{"compound": "Ba2Pt3O8", "space_group": "C2/m", "system": "electron carriers", "method": "r²SCAN+SOC", "remark": "The undoped crystal's own electrons and holes change the coefficient by 10 μV/K or more up to 10¹⁸ per cm³ at 900 K, and the second set's often at heavier doping and lower temperature too. Those values hang on the gap, and on giving electrons and holes the same relaxation time. r2SCAN usually makes a gap too narrow. HSE06 gives these bands a gap of 2.56 eV", "thermopower at 600 K for a doping level of 1e+18 cm⁻³ [μV/K]": -757, "thermopower at 600 K for a doping level of 1e+19 cm⁻³ [μV/K]": -558, "thermopower at 600 K for a doping level of 1e+20 cm⁻³ [μV/K]": -360, "thermopower at 600 K for a doping level of 1e+21 cm⁻³ [μV/K]": -162}
{"compound": "K2ZrTeSe2", "space_group": "Cmcm", "method": "r²SCAN+rVV10", "electric field gradient Vzz at K [×10²¹ V/m²]": -1.24, "asymmetry parameter of the electric field gradient at K": 0.97, "K quadrupolar coupling constant CQ (absolute value) [MHz]": 1.81, "highest ν_NQR(K) [MHz]": 1.04, "electric field gradient Vzz at Zr [×10²¹ V/m²]": 5.66, "asymmetry parameter of the electric field gradient at Zr": 0.52}